{"compound": "PuZnPO", "space_group": "R-3m", "method": "r²SCAN", "calculated band gap [eV]": 0.29}
{"compound": "Cs3PaF8", "space_group": "I4/mmm", "method": "r²SCAN", "calculated band gap [eV]": 5.09}
{"compound": "ZnxNi1−xCr2O4 (x = 0.75)", "space_group": "Fd-3m", "system": "randomly mixed alloy", "method": "HSE", "calculated band gap [eV]": 3.90}
{"compound": "GaZnPS", "space_group": "R3m", "method": "DD-r²SCANH with spin-orbit coupling", "calculated band gap [eV]": 2.99}
{"compound": "NiRbCsCl4", "space_group": "P21/m", "method": "HSE", "calculated band gap [eV]": 3.91}
{"compound": "ZnAlBO4", "space_group": "I-4", "system": "at 12 GPa", "method": "HSE", "calculated band gap [eV]": 6.48}
{"compound": "lead sulfide (PbS)", "space_group": "P63/mmc", "system": "(11-20) slab, d_slab = 10.2 Å", "method": "revTPSS", "calculated band gap [eV]": 0.00, "expt.": "bulk PbS (phase not stated): band gap = 0.41 eV (direct, bulk)"}
{"compound": "chalcopyrite copper gallium diselenide", "method": "HSE", "calculated band gap [eV]": 1.35, "expt.": "band gap = 1.68 eV (bulk)"}